Simulation summary

compound  symmetry  method  result
CoSi  #14  r2SCAN meta-GGA  Fermi-level DOS projected onto Co 3d orbitals (per eV per Co atom) 0.15; Fermi-level DOS projected onto Si 3p orbitals (per eV per Si atom) 0.028
Y₃CoIn₃Sn₂  #189  r2SCAN meta-GGA  Fermi-level DOS projected onto Y 4d orbitals (per eV per Y atom) 0.46; Fermi-level DOS projected onto Co 3d orbitals (per eV per Co atom) 0.30; Fermi-level DOS projected onto In 5s orbitals (per eV per In atom) 0.021; Fermi-level DOS projected onto In 5p orbitals (per eV per In atom) 0.11; Fermi-level DOS projected onto Sn 5s orbitals (per eV per Sn atom) 0.007; Fermi-level DOS projected onto Sn 5p orbitals (per eV per Sn atom) 0.098
La₈Ir₃PtAu₄  #166  r2SCAN meta-GGA  Fermi-level DOS projected onto La 5d orbitals (per eV per La atom) 0.58; Fermi-level DOS projected onto La 4f orbitals (per eV per La atom) 0.072; Fermi-level DOS projected onto Ir 5d orbitals (per eV per Ir atom) 0.088; Fermi-level DOS projected onto Pt 5d orbitals (per eV per Pt atom) 0.054; Fermi-level DOS projected onto Au 5d orbitals (per eV per Au atom) 0.029
Y₂ZnGa₃  #25  r2SCAN meta-GGA  Fermi-level DOS projected onto Y 4d orbitals (per eV per Y atom) 0.93; Fermi-level DOS projected onto Zn 3d orbitals (per eV per Zn atom) 0.017; Fermi-level DOS projected onto Ga 4s orbitals (per eV per Ga atom) 0.012; Fermi-level DOS projected onto Ga 4p orbitals (per eV per Ga atom) 0.27
ordered YCu₂Ga₁.₅Al₀.₅  #115  r2SCAN meta-GGA  Fermi-level DOS projected onto Y 4d orbitals (per eV per Y atom) 0.86; Fermi-level DOS projected onto Cu 3d orbitals (per eV per Cu atom) 0.13; Fermi-level DOS projected onto Ga 4s orbitals (per eV per Ga atom) 0.039; Fermi-level DOS projected onto Ga 4p orbitals (per eV per Ga atom) 0.48; Fermi-level DOS projected onto Al 3p orbitals (per eV per Al atom) 0.34
Zr2RhZn  P4/mmm  r2SCAN meta-GGA  Fermi-level DOS projected onto Zr 4d orbitals (per eV per Zr atom) 0.81; Fermi-level DOS projected onto Rh 4d orbitals (per eV per Rh atom) 0.67; Fermi-level DOS projected onto Zn 3d orbitals (per eV per Zn atom) 0.010
Ta₃Mo₁₃  #38  r2SCAN meta-GGA  Fermi-level DOS projected onto Ta 5d orbitals (per eV per Ta atom) 0.37; Fermi-level DOS projected onto Mo 4d orbitals (per eV per Mo atom) 0.41
LaCo₂GeP  #107  r2SCAN meta-GGA  Fermi-level DOS projected onto La 5d orbitals (per eV per La atom) 0.57; Fermi-level DOS projected onto La 4f orbitals (per eV per La atom) 0.082; Fermi-level DOS projected onto Co 3d orbitals (per eV per Co atom) 0.63; Fermi-level DOS projected onto Ge 4s orbitals (per eV per Ge atom) 0.031; Fermi-level DOS projected onto Ge 4p orbitals (per eV per Ge atom) 0.27; Fermi-level DOS projected onto P 3p orbitals (per eV per P atom) 0.15
In₃(BF₄)₂  #166  r2SCAN meta-GGA  Fermi-level DOS projected onto In 5s orbitals (per eV per In atom) 0.018; Fermi-level DOS projected onto In 5p orbitals (per eV per In atom) 0.60; Fermi-level DOS projected onto B 2p orbitals (per eV per B atom) 0.001; Fermi-level DOS projected onto F 2p orbitals (per eV per F atom) 0.009
Cu₅Si  #123  r2SCAN meta-GGA  Fermi-level DOS projected onto Cu 3d orbitals (per eV per Cu atom) 0.092; Fermi-level DOS projected onto Si 3p orbitals (per eV per Si atom) 0.23
Hf2ZrCo  Pnma  r2SCAN meta-GGA  Fermi-level DOS projected onto Hf 5d orbitals (per eV per Hf atom) 1.15; Fermi-level DOS projected onto Zr 4d orbitals (per eV per Zr atom) 1.16; Fermi-level DOS projected onto Co 3d orbitals (per eV per Co atom) 0.68
Mg4Bi  I4/m  r2SCAN meta-GGA  Fermi-level DOS projected onto Bi 6s orbitals (per eV per Bi atom) 0.018; Fermi-level DOS projected onto Bi 6p orbitals (per eV per Bi atom) 0.25
Ba6IrPtAg2  R3  r2SCAN meta-GGA  Fermi-level DOS projected onto Ba 5d orbitals (per eV per Ba atom) 0.75; Fermi-level DOS projected onto Ir 5d orbitals (per eV per Ir atom) 0.18; Fermi-level DOS projected onto Pt 5d orbitals (per eV per Pt atom) 0.077; Fermi-level DOS projected onto Ag 4d orbitals (per eV per Ag atom) 0.019
Bi₃CmRu₄O₁₄  #166  r2SCAN meta-GGA  Fermi-level DOS projected onto Bi 6s orbitals (per eV per Bi atom) 0.027; Fermi-level DOS projected onto Bi 6p orbitals (per eV per Bi atom) 0.067; Cm 6d partial density of states at the Fermi level per eV per Cm atom 0.021; Cm 5f partial density of states at the Fermi level per eV per Cm atom 0.012; Fermi-level DOS projected onto Ru 4d orbitals (per eV per Ru atom) 0.95; Fermi-level DOS projected onto O 2p orbitals (per eV per O atom) 0.10
Hf₂ZrNiRh₂Al₃  #38  r2SCAN meta-GGA  Fermi-level DOS projected onto Hf 5d orbitals (per eV per Hf atom) 0.54; Fermi-level DOS projected onto Zr 4d orbitals (per eV per Zr atom) 0.62; Fermi-level DOS projected onto Ni 3d orbitals (per eV per Ni atom) 0.39; Fermi-level DOS projected onto Rh 4d orbitals (per eV per Rh atom) 0.40; Fermi-level DOS projected onto Al 3p orbitals (per eV per Al atom) 0.38
YbAgBi  #186  r2SCAN+rVV10  Fermi-level DOS projected onto Yb 5d orbitals (per eV per Yb atom) 0.15; Fermi-level DOS projected onto Yb 4f orbitals (per eV per Yb atom) 0.21; Fermi-level DOS projected onto Ag 4d orbitals (per eV per Ag atom) 0.019; Fermi-level DOS projected onto Bi 6s orbitals (per eV per Bi atom) 0.005; Fermi-level DOS projected onto Bi 6p orbitals (per eV per Bi atom) 0.087
Ce₂Pt₈P  #38  r2SCAN meta-GGA  Fermi-level DOS projected onto Ce 5d orbitals (per eV per Ce atom) 0.26; Fermi-level DOS projected onto Ce 4f orbitals (per eV per Ce atom) 1.82; Fermi-level DOS projected onto Pt 5d orbitals (per eV per Pt atom) 0.29; Fermi-level DOS projected onto P 3p orbitals (per eV per P atom) 0.20
Y6C2O2N  C2/m  r2SCAN meta-GGA  Fermi-level DOS projected onto Y 4d orbitals (per eV per Y atom) 0.34; Fermi-level DOS projected onto C 2p orbitals (per eV per C atom) 0.051; Fermi-level DOS projected onto O 2p orbitals (per eV per O atom) 0.026; Fermi-level DOS projected onto N 2p orbitals (per eV per N atom) 0.022
Cu₆GaO₈  #225  r2SCAN meta-GGA  Fermi-level DOS projected onto Cu 3d orbitals (per eV per Cu atom) 0.053; Fermi-level DOS projected onto Ga 4s orbitals (per eV per Ga atom) 0.00; Fermi-level DOS projected onto Ga 4p orbitals (per eV per Ga atom) 0.008; Fermi-level DOS projected onto O 2p orbitals (per eV per O atom) 0.035
Ca8In2Ga  C2/m  r2SCAN meta-GGA  Fermi-level DOS projected onto Ca 3d orbitals (per eV per Ca atom) 0.24; Fermi-level DOS projected onto In 5s orbitals (per eV per In atom) 0.005; Fermi-level DOS projected onto In 5p orbitals (per eV per In atom) 0.12; Fermi-level DOS projected onto Ga 4s orbitals (per eV per Ga atom) 0.006; Fermi-level DOS projected onto Ga 4p orbitals (per eV per Ga atom) 0.14
CaFe₄Al₈  #139  r2SCAN meta-GGA  Fermi-level DOS projected onto Ca 3d orbitals (per eV per Ca atom) 0.29; Fermi-level DOS projected onto Fe 3d orbitals (per eV per Fe atom) 0.87; Fermi-level DOS projected onto Al 3p orbitals (per eV per Al atom) 0.20
La₃Ni₆Rh₂Pt  #166  r2SCAN meta-GGA  Fermi-level DOS projected onto La 5d orbitals (per eV per La atom) 0.37; Fermi-level DOS projected onto La 4f orbitals (per eV per La atom) 0.046; Fermi-level DOS projected onto Ni 3d orbitals (per eV per Ni atom) 0.57; Fermi-level DOS projected onto Rh 4d orbitals (per eV per Rh atom) 1.05; Fermi-level DOS projected onto Pt 5d orbitals (per eV per Pt atom) 0.19
Si₂Te  #63  r2SCAN+rVV10  Fermi-level DOS projected onto Si 3p orbitals (per eV per Si atom) 0.044; Fermi-level DOS projected onto Te 5s orbitals (per eV per Te atom) 0.004; Fermi-level DOS projected onto Te 5p orbitals (per eV per Te atom) 0.091
Sc₅Mg₂Ag₂Zn  #127  r2SCAN meta-GGA  Fermi-level DOS projected onto Sc 3d orbitals (per eV per Sc atom) 1.20; Fermi-level DOS projected onto Ag 4d orbitals (per eV per Ag atom) 0.038; Fermi-level DOS projected onto Zn 3d orbitals (per eV per Zn atom) 0.027
MnV₃Se₆  #146  r2SCAN meta-GGA  Fermi-level DOS projected onto Mn 3d orbitals (per eV per Mn atom) 0.031; Fermi-level DOS projected onto V 3d orbitals (per eV per V atom) 0.37; Fermi-level DOS projected onto Se 4p orbitals (per eV per Se atom) 0.077
Mg4IrPdIn2  P-6m2  r2SCAN meta-GGA  Fermi-level DOS projected onto Ir 5d orbitals (per eV per Ir atom) 0.57; Fermi-level DOS projected onto Pd 4d orbitals (per eV per Pd atom) 0.18; Fermi-level DOS projected onto In 5s orbitals (per eV per In atom) 0.067; Fermi-level DOS projected onto In 5p orbitals (per eV per In atom) 0.80
Ti2Ni4GaAl  P-3m1  r2SCAN meta-GGA  Fermi-level DOS projected onto Ti 3d orbitals (per eV per Ti atom) 0.99; Fermi-level DOS projected onto Ni 3d orbitals (per eV per Ni atom) 0.41; Fermi-level DOS projected onto Ga 4s orbitals (per eV per Ga atom) 0.020; Fermi-level DOS projected onto Ga 4p orbitals (per eV per Ga atom) 0.51; Fermi-level DOS projected onto Al 3p orbitals (per eV per Al atom) 0.56
Rh3IrCu  P-1  r2SCAN meta-GGA  Fermi-level DOS projected onto Rh 4d orbitals (per eV per Rh atom) 1.21; Fermi-level DOS projected onto Ir 5d orbitals (per eV per Ir atom) 1.04; Fermi-level DOS projected onto Cu 3d orbitals (per eV per Cu atom) 0.39
Zr₄PTe₄  #12  r2SCAN+rVV10  Fermi-level DOS projected onto Zr 4d orbitals (per eV per Zr atom) 0.55; Fermi-level DOS projected onto P 3p orbitals (per eV per P atom) 0.024; Fermi-level DOS projected onto Te 5s orbitals (per eV per Te atom) 0.004; Fermi-level DOS projected onto Te 5p orbitals (per eV per Te atom) 0.077
Ba₃Ru₂IrO₉  #166  r2SCAN meta-GGA  Fermi-level DOS projected onto Ba 5d orbitals (per eV per Ba atom) 0.024; Fermi-level DOS projected onto Ru 4d orbitals (per eV per Ru atom) 0.68; Fermi-level DOS projected onto Ir 5d orbitals (per eV per Ir atom) 0.42; Fermi-level DOS projected onto O 2p orbitals (per eV per O atom) 0.11
HfTa₃C₂  #164  r2SCAN meta-GGA  Fermi-level DOS projected onto Hf 5d orbitals (per eV per Hf atom) 0.42; Fermi-level DOS projected onto Ta 5d orbitals (per eV per Ta atom) 0.45; Fermi-level DOS projected onto C 2p orbitals (per eV per C atom) 0.10
Ni₃Ir₂Cu  #70  r2SCAN meta-GGA  Fermi-level DOS projected onto Ni 3d orbitals (per eV per Ni atom) 1.02; Fermi-level DOS projected onto Ir 5d orbitals (per eV per Ir atom) 1.06; Fermi-level DOS projected onto Cu 3d orbitals (per eV per Cu atom) 0.28